{"compound": "Ca3N2", "space_group": "P63/mmc", "method": "PBEsol", "strong optical absorption onset E_onset at 10 μm⁻¹ [eV]": 2.257, "reflectivity at 589 nm [%]": 24.67, "refractive index n (λ = 589 nm)": 2.910, "optical constant k at λ = 589 nm": 0.405, "refractive index n (λ = 193 nm)": 2.133, "optical constant k at λ = 193 nm": 1.012}
{"compound": "Ag3P11", "space_group": "Cm", "system": "biaxially strained by -2% in the (100) plane", "method": "r2SCAN", "strong optical absorption onset E_onset at 10 μm⁻¹ [eV]": 1.921, "reflectivity at 589 nm [%]": 37.92, "refractive index n (λ = 589 nm)": 4.086, "optical constant k at λ = 589 nm": 0.679, "refractive index n (λ = 193 nm)": 1.858, "optical constant k at λ = 193 nm": 2.232}
{"compound": "Pb2SnO4", "space_group": "I4/mmm", "system": "at 3 GPa", "method": "HSE06", "remark": "doubtful: two programs disagree under PBEsol", "strong optical absorption onset E_onset at 10 μm⁻¹ [eV]": 3.414}
{"compound": "2H-WTe2", "space_group": "P63/mmc", "system": "+1.5% uniaxial deformation along [11-20], cell otherwise fixed", "method": "HSE06", "remark": "doubtful", "strong optical absorption onset E_onset at 10 μm⁻¹ [eV]": 1.672}